Calculated properties

Q: What does r2SCAN+rVV10 give for SrCaTe4 (P4/nbm) (at 300 K)?
A: The κL ∥ a (within one 100 nm grain) is 1.5 W/m-K, the lattice thermal conductivity κL of an individual 100 nm crystallite along the b axis is 1.5 W/m-K and the κL along c in a single 100 nm grain is 1.0 W/m-K.

Q: What does DFT (r2SCAN) give for Sr2MnN3 (P-1) (at 300 kelvin)?
A: The κL ∥ a (within one 100 nm grain) is 1.9 W/m-K, the lattice thermal conductivity κL of an individual 100 nm crystallite along the b axis is 2.7 W/m-K and the κL along c in a single 100 nm grain is 2.9 W/m-K.

Task: estimate the DFT (r2SCAN) result for Mg2ZnO3 (P-3m1) (at 600 kelvin).
Answer: κL ∥ a (within one 100 nm grain) 6.1 W/m-K, lattice thermal conductivity κL of an individual 100 nm crystallite along the b axis 6.1 W/m-K and κL along c in a single 100 nm grain 3.0 W/m-K

Task: estimate the r2SCAN+rVV10 result for GaSe2 (P1) (at 600 kelvin).
Answer: κL ∥ a (within one 100 nm grain) 2.4 W/m-K, lattice thermal conductivity κL of an individual 100 nm crystallite along the b axis 0.90 W/m-K and κL along c in a single 100 nm grain 1.1 W/m-K

Q: What does r2SCAN+U give for Mg4MnO5 (C2/m) (at 300 K)?
A: The κL ∥ a (within one 100 nm grain) is 9.5 W/m-K, the lattice thermal conductivity κL of an individual 100 nm crystallite along the b axis is 13 W/m-K and the κL along c in a single 100 nm grain is 8.1 W/m-K.

Task: estimate the r2SCAN+rVV10 result for BaSr2S3 (P-3m1) (at 600 kelvin).
Answer: κL ∥ a (within one 100 nm grain) 2.1 W/m-K, lattice thermal conductivity κL of an individual 100 nm crystallite along the b axis 2.1 W/m-K and κL along c in a single 100 nm grain 1.8 W/m-K

Q: What does DFT (r2SCAN) give for ScWN3 (P21/m) (at 600 K)?
A: The κL ∥ a (within one 100 nm grain) is 4.2 W/m-K, the lattice thermal conductivity κL of an individual 100 nm crystallite along the b axis is 7.2 W/m-K and the κL along c in a single 100 nm grain is 3.4 W/m-K.

Q: What does DFT (r2SCAN) give for RbZnBP2O8 (P-1) (at 600 kelvin)?
A: The κL ∥ a (within one 100 nm grain) is 1.4 W/m-K, the lattice thermal conductivity κL of an individual 100 nm crystallite along the b axis is 0.83 W/m-K and the κL along c in a single 100 nm grain is 0.96 W/m-K.